Simulation summary

| Compound | Symmetry | Functional | Result |
|---|---|---|---|
| HfTaSi | Pnma | AM05 | cell volume V (Z = 4) 205.6 Å³ |
| δ-tungsten mononitride | P-6m2 | PBE | cell volume V 20.85 Å³; number of formula units Z 1 |
| A15 V3Pb | Pm-3n | HISS | cell volume V 120.8 Å³; number of formula units Z 2 |
| thenardite (Na2SO4) | Fddd | PBEsol | cell volume V (56 atoms) 710.8 Å³; volume per atom 12.69 Å³ |
| LaRu4Be4 | P42/n | r2SCAN | cell volume V (18 atoms) 252.4 Å³ |
| NaNpTaO6 | P-31c | r2SCAN | cell volume V 257.4 Å³; number of formula units Z 2 |
| CrTiMoO8 | P21/m | r2SCAN+rVV10 | cell volume V (Z = 2) 301.4 Å³; volume per atom 13.70 Å³ |
| Cd2ZnTe3 | I-4m2 | PET-MAD-S 1.6+D3(BJ) (machine-learned potential) | cell volume V 386.5 Å³; number of atoms in the cell 12; volume per atom 32.21 Å³ |
| MgPd2Al | P4/mmm | r2SCAN | cell volume V (Z = 1) 59.28 Å³; volume per atom 14.82 Å³ |
| ScPdNiGa | P63mc | PET-OMat-S (machine-learned potential) | cell volume V 128.0 Å³; number of atoms in the cell 8; volume per atom 16.00 Å³ |
| IrRh2Al3 | P4/mmm | HSE06 | cell volume V 78.85 Å³; number of formula units Z 1 |
| BaSrPb2O6 | P4/mmm | PBE | cell volume V 164.8 Å³; number of atoms in the cell 10; volume per atom 16.48 Å³ |
| BiGeRuO7 | P1 | r2SCAN+rVV10 | cell volume V 1001 Å³; number of formula units Z 8; volume per atom 12.51 Å³ |
| Na4CuPdF8 | P-1 | MACE-MPA-0 (machine-learned potential) | cell volume V 192.6 Å³; number of atoms in the cell 14; volume per atom 13.76 Å³ |
| Cs6RaCl8 | Fm-3m | r2SCAN+rVV10 | cell volume V 2668 Å³; number of atoms in the cell 60 |
| WPt | R-3m | SevenNet-l3i5 (machine-learned potential) | cell volume V (hexagonal axes) 94.88 Å³; number of formula units Z 3 |